Ba24Sr7SnO32 in R3m was studied in r2SCAN0, where its unit-cell volume (hexagonal axes, Z = 3) equals 3878 Å³ and its volume per atom equals 20.20 Å³.
Within r2SCAN+rVV10, ZrP₂O₅F₄ in P2₁/m is found to have a unit-cell volume of 320.2 Å³ and a number of atoms in the cell of 24.
zinc-blende HgSe in F-43m was studied in PBEsol, where its unit-cell volume (Z = 4) equals 231.5 Å³.
Within PBE+D3, Fe2P-type Pt₂Ge is found to have a unit-cell volume (9 atoms) of 137.7 Å³ and a volume per atom of 15.30 Å³.
NiTaO₄ in I4₁md was studied in HSE06, where its unit-cell volume equals 255.8 Å³ and its number of formula units Z equals 4.
Within PBEsol, FeRu3Al8 in Immm (remark: doubtful: it relaxed to a cell whose proportions differ from the given one's by over 8%) is found to have a unit-cell volume (24 atoms) of 322.0 Å³ and a volume per atom of 13.42 Å³.
Bi₃Mn₂SbSeS₇ in P2₁/m was studied in r2SCAN+rVV10, where its unit-cell volume equals 644.0 Å³ and its number of formula units Z equals 2.
Within r2SCAN+rVV10, ottemannite tin sesquisulfide in Pnma is found to have a unit-cell volume (20 atoms) of 475.0 Å³ and a volume per atom of 23.75 Å³.
Within PBEsol, TiNbCAs in P3̄m1 is found to have a unit-cell volume (8 atoms) of 107.9 Å³ and a volume per atom of 13.49 Å³.
LuSc2InGaN5 in Imm2 was studied in HSE06, where its unit-cell volume (Z = 2) equals 232.9 Å³ and its volume per atom equals 11.65 Å³.
Within PET-OMat-S (machine-learned potential), Pt₄B₃ in C2/c is found to have a unit-cell volume (28 atoms) of 343.5 Å³.
CaRuO₅ in Cc was studied in r²SCAN, where its unit-cell volume (Z = 4) equals 404.9 Å³ and its volume per atom equals 14.46 Å³.
Ba₄P₂O in P2₁/c was studied in HSEsol, where its unit-cell volume (Z = 2) equals 430.1 Å³.
Within PBEsol+D3, delafossite CuInO2 in R-3m is found to have a unit-cell volume (hexagonal axes) of 164.4 Å³ and a number of atoms in the cell of 12.
Within PBE, Sn₇C in P4̄3m is found to have a unit-cell volume (8 atoms) of 246.5 Å³ and a volume per atom of 30.81 Å³.
vanadyl molybdate in P4/nmm was studied in PBE, where its unit-cell volume equals 212.5 Å³ and its number of atoms in the cell equals 14.
Tl3NbO4 in Imm2 was studied in r2SCAN+rVV10, where its unit-cell volume equals 327.4 Å³ and its number of formula units Z equals 2.
Ti2TaMo3 in P3m1 was studied in r²SCAN, where its unit-cell volume equals 96.86 Å³ and its number of formula units Z equals 1.
Within r²SCAN, Au₂AgGa in Pmc2₁ is found to have a unit-cell volume (Z = 20) of 1418 Å³ and a volume per atom of 17.73 Å³.
Within r²SCAN, BaLaO in P4/nmm is found to have a unit-cell volume of 242.1 Å³, a number of atoms in the cell of 6 and a volume per atom of 40.35 Å³.
GaHf11N12 in P-3m1 was studied in r²SCAN, where its unit-cell volume equals 289.9 Å³ and its number of atoms in the cell equals 24.
Within r²SCAN, MgGeAl₂In₂O₈ in Cm is found to have a unit-cell volume (Z = 2) of 319.5 Å³.
Within HSE06, BaCuScS3 in Cmcm is found to have a unit-cell volume (24 atoms) of 513.1 Å³.
C7H3Cl2NO4 in P-1 was studied in r2SCAN+rVV10, where its unit-cell volume (34 atoms) equals 419.9 Å³ and its volume per atom equals 12.35 Å³.
Within r2SCAN+rVV10, BaScIrO₆ in P312 is found to have a unit-cell volume (9 atoms) of 138.3 Å³.
Within r2SCANh, Cu₈HgCd₁₅In₇BS₃₂ in P1 is found to have a unit-cell volume (Z = 1) of 1457 Å³.
Co₂GeSi in P4/mmm was studied in PBEsol, where its unit-cell volume equals 44.82 Å³ and its number of atoms in the cell equals 4.
Within r²SCAN, La₂Ir₂In in P4/mbm is found to have a unit-cell volume (10 atoms) of 238.2 Å³ and a volume per atom of 23.82 Å³.
silica in P1 was studied in non-SCC DFTB (tight binding), where its unit-cell volume equals 194.5 Å³ and its number of formula units Z equals 4.
Ca₆IrAg₅ in Cmmm was studied in MACE-MPA-0 (machine-learned potential), where its unit-cell volume equals 588.5 Å³ and its number of formula units Z equals 2.
Within PBEsol, In₂AlN₃ in I4̄m2 is found to have a unit-cell volume (12 atoms) of 163.6 Å³ and a volume per atom of 13.63 Å³.
gamma-silicon nitride was studied in r2SCAN+D3, where its unit-cell volume (56 atoms) equals 457.5 Å³ and its volume per atom equals 8.170 Å³.